1. YSeO3F (P21/c, #14): DFT-r2SCAN unit-cell volume 323.5 Å³, number of atoms in the cell 24
2. Ti2ZrN3 (I4/mmm): SOGGA unit-cell volume (12 atoms) 122.6 Å³, volume per atom 10.21 Å³
3. GdLuY2RuBr5 (P1, #1): DFT-r2SCAN unit-cell volume (Z = 4) 1183 Å³, volume per atom 29.57 Å³
4. BaHOAt (C2/m, #12): PET-MAD-S 1.6 (machine-learned potential) unit-cell volume (Z = 4) 473.2 Å³, volume per atom 29.57 Å³
5. PbTiO3 (lead titanium oxide) (R3m, #160): PBE+U unit-cell volume (hexagonal axes, 15 atoms) 194.0 Å³, volume per atom 12.94 Å³
6. YRu3Ga2 (P6/mmm, #191): DFT-r2SCAN unit-cell volume (6 atoms) 101.8 Å³, volume per atom 16.97 Å³
7. Zr5Sb4 (P63/mcm): DFT-PBEsol unit-cell volume 387.4 Å³, number of formula units Z 2
8. CuTa2S4 (P3m1, #156): DFT-r2SCAN unit-cell volume 126.6 Å³, number of atoms in the cell 7
9. Ge3Si7 (R3m, #160): DFT-HSE06 unit-cell volume (hexagonal axes) 626.1 Å³, number of formula units Z 3
10. KSnGaF6 (P312, #149): mBEEF unit-cell volume 145.4 Å³, number of formula units Z 1
11. ScY6Li (P-6m2, #187): DFT-r2SCAN unit-cell volume 245.4 Å³, number of atoms in the cell 8
12. SnF4 (I4/mmm): r²SCANh unit-cell volume (10 atoms) 129.5 Å³
13. WSCl4 (tungsten sulfide tetrachloride) (P-1, #2): PET-OMAD-S+D3(BJ) (machine-learned potential) unit-cell volume (Z = 2) 277.0 Å³, volume per atom 23.08 Å³
14. Cs8PtAu6 (Fm-3m, #225): DFT-r2SCAN unit-cell volume 3094 Å³, number of atoms in the cell 60
15. SnPbC2Si8 (P1, #1): DFT-PBEsol unit-cell volume (Z = 1) 217.0 Å³
16. BaScAu (P4/nmm, #129): DFT-r2SCAN unit-cell volume (Z = 2) 180.9 Å³
17. CsNO3 (caesium nitrate) (R32, #155): DFT-r2SCAN unit-cell volume (hexagonal axes) 348.9 Å³, number of atoms in the cell 15, volume per atom 23.26 Å³
18. HfZrSe2Te2 (Pm, #6): PBE+D3(BJ) unit-cell volume 159.0 Å³, number of atoms in the cell 6, volume per atom 26.49 Å³
19. ScPt2Cu (I4/mmm, #139): DFT-HSE06 unit-cell volume 122.5 Å³, number of atoms in the cell 8
20. CaYB2O6 (R-3, #148): DFT-PBEsol unit-cell volume (hexagonal axes) 364.4 Å³, number of formula units Z 3
21. PdSnS (Pca21, #29): r²SCAN+rVV10 unit-cell volume (Z = 4) 232.1 Å³
22. La2AgO4 (I4/mmm, #139): DFT-HSE06 unit-cell volume (Z = 2) 212.5 Å³
23. K2AuBi (Cmcm, #63): DFT-r2SCAN unit-cell volume (Z = 4) 567.7 Å³, volume per atom 35.48 Å³
24. YAgO2 (R-3m): DFT-HSE06 unit-cell volume (hexagonal axes, Z = 3) 198.1 Å³, volume per atom 16.51 Å³
25. InGaP2 (P3m1, #156): AM05 unit-cell volume 91.09 Å³, number of atoms in the cell 4
26. GeSn2SiO8 (P2/m, #10): DFT-r2SCAN unit-cell volume 123.1 Å³, number of atoms in the cell 12
27. CaV4O10 (Pmm2, #25): r²SCAN+U unit-cell volume 194.6 Å³, number of atoms in the cell 15
28. LaTaN2O (Pmc21, #26): vdW-DF3-opt2 unit-cell volume (Z = 2) 132.8 Å³, volume per atom 13.28 Å³
29. WO3 (P63cm): DFT-r2SCAN unit-cell volume (Z = 6) 362.4 Å³
30. MgCr2S4 (magnesium thiochromite) (Fd-3m, #227): r²SCAN+rVV10 unit-cell volume (Z = 8) 1045 Å³
31. CsPbI2Br (Cmc21): DFT-PBEsol unit-cell volume 833.2 Å³, number of formula units Z 4, volume per atom 41.66 Å³
32. Zr3Ni2Si3Ge (Cm): PET-OMat-S (machine-learned potential) unit-cell volume 283.7 Å³, number of atoms in the cell 18